Compound	Space group	Method	Magnetic moment per formula unit [μB]
NaMn2F7	#15	r²SCAN+U	8.0
PbMg2O4	#74	r2SCAN	0.00
Fe5Pt	Cmmm	r2SCAN	14.63
HfTi2O6	#136	r2SCAN	0.00